Calculated properties

* hexagonal MoIr3 in P63/mmc, no. 194: r2SCAN+SOC conventional cell volume (8 atoms) 115.1 Å³
* low-cristobalite GaPO4: PBE conventional cell volume (Z = 4) 338.1 Å³, volume per atom 14.09 Å³